Calculated properties

Calculations on PbSnF6 (R-3, #148) with PBEsol yield an atomic volume of 14 Å^3/atom.

Calculations on NbP (Fm-3m, #225) with r2SCAN+rVV10 yield an atomic volume of 16 Å^3/atom.